First-principles data

tetragonal LiY(BH4)4 (P-42m), n-type carriers
functional: r2SCAN+SOC
absolute Seebeck coefficient S(T = 300 K) at doping level N = 1e+18 cm⁻³: -674 uV/K
absolute Seebeck coefficient S(T = 300 K) at doping level N = 1e+19 cm⁻³: -476 uV/K
absolute Seebeck coefficient S(T = 300 K) at doping level N = 1e+20 cm⁻³: -280 uV/K
absolute Seebeck coefficient S(T = 300 K) at doping level N = 1e+21 cm⁻³: -99 uV/K

A15 Nb3Si (Pm-3n), +2.4% biaxial strain in the (111) plane
functional: vdW-DF2
optical reflectivity at a wavelength of 589 nm: 59.62 %
RI at 589 nm: 3.899
imaginary part of the refractive index at 589 nm: 3.824
RI at 193 nm: 1.861
imaginary part of the refractive index at 193 nm: 2.881

trigonal HgCd4Se5 (P3m1), Cd monovacancy (V_Cd), site 1b at 1/3 2/3 0.1, in the growth that favours it most
functional: r2SCAN+rVV10 with HSE06 band edges
E_form at the VBM (q = +2): -0.03 eV
E_form at the VBM (q = +1): 0.74 eV
E_form at the VBM (q = 0): 0.81 eV
E_form at the VBM (q = -1): 1.85 eV
E_form at the VBM (q = -2): 2.17 eV

matlockite-type BaFCl (P4/nmm), +2.4% shear strain between [001] and [110]
functional: r²SCAN
average distance from each atom to its closest neighbor: 2.838 Å
shortest Cl–neighbor distance in the first coordination shell: 3.227 Å
first-shell Cl bond distance (max.): 3.379 Å

Rb3Y2AcTe6 (C2/m)
functional: r2SCAN+rVV10
formation energy relative to the convex hull: 11 meV/atom
cohesive energy: 4.19 eV per atom
theoretical density: 5.08 g/cm³
formation enthalpy with spin-orbit coupling: -1.676 eV per atom

monoclinic SrZnSb (C2/m)
functional: r2SCAN+rVV10
average Bader volume per Sr atom: 21.0 Å3
average Bader volume per Zn atom: 21.2 Å3
average Bader volume per Sb atom: 45.1 Å3

CaCePa2O8 (I-4m2)
functional: r²SCAN
ab-plane effective electron mass: 15 m_e
electron effective mass along the c axis: 17 m_e

hexagonal W2N (P6_3/mmc), at 600 K
functional: r²SCAN
median heat-carrier MFP: 62 nm
median heat-carrier speed: 2.2 km/s
median phonon scattering time for heat-carrying modes: 23 ps

amorphous Si40Al31Hf29 oxynitride with 50% N
functional: r2SCAN+rVV10
remark: a learned potential made the glass; this method failed its lab check; its conductivities tend to be low
Allen–Feldman κ at 100 K: 0.347 W/(m·K)
Allen–Feldman κ at 150 K: 0.524 W/(m·K)
Allen–Feldman κ at 200 K: 0.663 W/(m·K)
Allen–Feldman κ at 250 K: 0.768 W/(m·K)
Allen–Feldman κ at 400 K: 0.954 W/(m·K)
Allen–Feldman κ at 500 K: 1.02 W/(m·K)

orthorhombic AgSbTe (Pnma), (210)-oriented surface
functional: r2SCAN+rVV10
E_surf: 0.42 J/m²

monoclinic Cs2CaThSe4 (P2/m)
functional: GGA-PBEsol
hole effective mass (harmonic mean over directions): 0.840 m_e
shear modulus (VRH average): 19.02 GPa
VRH Young's modulus: 48.10 GPa
highest Γ-point phonon frequency of the simulation cell: 198.2 cm^-1
Poisson's ratio (Hill): 0.264
longitudinal sound velocity v_l (polycrystalline): 3.339 km/s

C4H4BrCsN2O3 (P21/c), (111) surface, ending in H over OHBr, from the bulk band edges
functional: r2SCAN+rVV10
surface electron affinity χ: 2.64 eV

Fm-3m CaS(100) on P4/nmm LaOF(001), fit 2
functional: r2SCAN+rVV10
work of separation per unit area: 0.999 J/m²
shortest interfacial contact distance: 2.18 Å
interface dipole potential step ΔV: 0.154 eV

triclinic CoMnB2O5 (P-1)
functional: r2SCAN+U
average Bader volume per Co atom: 9.4 Å3
average Bader volume per Mn atom: 10.3 Å3
average Bader volume per B atom: 1.5 Å3
average Bader volume per O atom: 13.6 Å3

orthorhombic SrScAsO (Pmc2_1)
functional: r²SCAN
computed nonpolar reference bandgap: 0.35 eV

orthorhombic CaYMn2O6 (Pmn2_1)
functional: r2SCAN+U
d ln M/d ln V: 0.46
inverse volume compressibility: 187 GPa

fluorite CaF2(110) deposited on β-Ba2TiO4(10-1)
functional: r2SCAN+rVV10 with HSE06 band edges
valence-band offset (CaF2 minus Ba2TiO4): -2.91 eV
conduction-band offset (CaF2 minus Ba2TiO4): 0.816 eV

MgPd4Ag3 (I4/mmm)
functional: r²SCAN
free-carrier plasma frequency: 5.36 eV
Fermi velocity v_F (rms): 7.39 ×10⁵ m/s
ρ_0 × λ: 14.4 ×10⁻¹⁶ Ω m²
lowest Drude plasma frequency: 5.33 eV
ω_p,max: 5.40 eV
ρλ along the most favorable axis: 13.7 ×10⁻¹⁶ Ω m²

monoclinic La7Fe4C9 (C2/m)
functional: r²SCAN
carbon 2p occupation number per atom: 3.1
carbon 2p band centre (filled states only, Fermi level at zero): -3.79 eV

cubic GdIn3 (Pm-3m)
functional: r²SCAN
average Bader volume per Gd atom: 19.6 Å3
average Bader volume per In atom: 26.6 Å3

rhombohedral V2Mn3CoGa2 (R3m)
functional: r²SCAN
first-neighbor distance r(Co–Ga): 2.50 Å
first-neighbor distance r(V–Mn): 2.54 Å
first-neighbor distance r(Mn–Ga): 2.57 Å
first-neighbor distance r(V–Co): 2.57 Å

monoclinic Ti4Mo2Si3C3 (C2/c)
functional: r²SCAN
carbon 2p occupation number per atom: 3.2
carbon 2p band centre (filled states only, Fermi level at zero): -4.40 eV

orthorhombic Y2ScRu2 (Immm)
functional: r²SCAN
bulk modulus B_0: 96 GPa

tetragonal Cs2Au2CdBi2 (I4/mmm)
functional: r²SCAN
cell volume per atom: 41.3 Å³ per atom